## TbAgTe2 (P-421m, no. 113)
r²SCAN+rVV10 and r²SCAN results
dimensionless Fröhlich coupling strength for electrons: 0.750
electron polaron binding energy E_p: 14 meV
effective mass of the electron polaron: 0.41 m_e
Frohlich coupling strength for holes: 0.802
binding energy E_pol of a hole polaron: 15 meV
effective mass of the hole polaron: 0.48 m_e

## Cs2Li2Cd2Se3S (C2, no. 5)
r2SCAN results
density: 4.571 g/cm3
average nearest-neighbor distance ⟨d_NN⟩: 2.827 Å
unit-cell parameter a: 6.178 Å
length of lattice vector b: 14.72 Å
lattice constant c: 6.179 Å
conventional unit-cell parameter β: 90.23 °

## ordered Sn0.5Si0.125Ge0.375 (R3m, no. 160), uniaxial strain ε = +0.75% along [0001]
PBEsol results
volume per atom: 28.3 Å³ per atom

## Rb5I4Cl (Immm)
r²SCAN+rVV10 results
DOS effective mass m_d* of the conduction band: 0.36 m_e
conduction band effective density of states N_c at 300 K: 5.4e+18 cm⁻³
energy separation to the next conduction band: 0.88 eV
hole mass: 2.8 m_e
hole density-of-states effective mass: 3.1 m_e
hole effective density of states (Nv) at 300 K: 1.3e+20 cm⁻³

## Sc4NbCo5 (P4/mmm, no. 123)
r2SCAN results
d_NN(Nb–Co): 2.62 Å
d_NN(Sc–Co): 2.68 Å

## Cu3Au-type PaIr3(100) grown on tetragonal LaOBr(001)
r²SCAN+rVV10 results
remark: this method failed a lab check: work of separation
work per unit area to separate the interface into two free surfaces: 0.929 J m⁻²

## grossite CaAl4O7(110) grown on cubic Ge(111)
r²SCAN+rVV10 results
work per unit area to separate the interface into two free surfaces: 1.39 J m⁻²
shortest distance across the interface: 1.90 Å
interface dipole: -1.62 eV

## TlSmTe2 (R-3m, no. 166)
GW (G0W0 from r²SCAN) results
remark: 4f levels left out
computed minimum direct energy gap: 2.37 eV
QP weight at the VBM: 0.79
spectral weight of the quasiparticle peak at the CBM: 0.78
computed E_gap with SO coupling: 1.32 eV
computed lowest direct energy gap with spin–orbit effects: 2.20 eV